revPBE run on BaPd(IO3)4 (No. 1) (remark: it relaxed far from the starting structure) finished: volume of the unit cell (18 atoms) = 363.1 Å³
r2SCAN run on Hf2Ag2ZnF14 (C2/m) finished: volume of the unit cell = 537.6 Å³, number of formula units Z = 2
PBEsol run on PdCu2Al3 (No. 123) finished: volume of the unit cell = 79.85 Å³, number of formula units Z = 1, volume per atom = 13.31 Å³
revTPSS run on cubic double perovskite barium zinc tungstate finished: volume of the unit cell (40 atoms) = 536.4 Å³
r2SCAN+rVV10 run on BaAg2PbCl6 (No. 146) finished: volume of the unit cell (hexagonal axes, 30 atoms) = 829.5 Å³, volume per atom = 27.65 Å³
PBE run on CsCl-type cobalt monosilicide (No. 221) finished: volume of the unit cell = 21.62 Å³, number of atoms in the cell = 2
OFR2 run on Zr2S (No. 194) finished: volume of the unit cell = 120.2 Å³, number of atoms in the cell = 6
PBEsol run on In4GaB3N8 (No. 156) finished: volume of the unit cell = 179.6 Å³, number of formula units Z = 1
r2SCAN run on SrMgPt2Ga2 (No. 164) finished: volume of the unit cell (Z = 1) = 121.0 Å³
r2SCAN run on MnPt4 (No. 87) finished: volume of the unit cell (10 atoms) = 151.9 Å³
r2SCAN+rVV10 run on Rb2AgVTe4 (No. 70) finished: volume of the unit cell (64 atoms) = 2284 Å³
PBE run on CsKF2 (No. 123) finished: volume of the unit cell = 101.1 Å³, number of formula units Z = 1